{"formula": "Ag3Li", "sg": "#194", "xc": "PBEsol", "cell volume V [Å³]": 128.4, "number of formula units Z": 2, "volume per atom [Å³]": 16.05}
{"formula": "CsCu3S2", "sg": "P-3m1", "xc": "HSE06", "conventional cell volume (Z = 1) [Å³]": 173.6}
{"formula": "Br4Cl2Cs2Ti", "sg": "#139", "xc": "r2SCAN+D3(BJ)-ATM", "conventional cell volume (Z = 2) [Å³]": 589.3, "volume per atom [Å³]": 32.74}
{"formula": "BaCaH6Ni2", "sg": "#225", "xc": "PBEsol", "cell volume [Å³]": 388.4, "number of formula units Z": 4}